Calculated properties

When orthorhombic YTiO3 (space group Pnma, no. 62) (j: 0.1, double counting: following, bands: r2scan, kelvin: 600, wavelength: 633) is calculated with r2SCAN+DMFT at 600 K with J = 0.1 eV and no U on the anions, paramagnetic, from the conductivity under 0.5 eV (remark: as a metal, which may be false), the DMFT plasma frequency from the optical conductivity below 0.5 eV is 0.62 eV. When rhombohedral Ni3In2SbO8 (space group R-3m, no. 166) (double counting: following, bands: r2scan, kelvin: 600, wavelength: 5000) is calculated with r2SCAN+DMFT at 600 K with no U on the anions, paramagnetic, from the conductivity under 0.5 eV, the DMFT plasma frequency from the optical conductivity below 0.5 eV is 2.66 eV.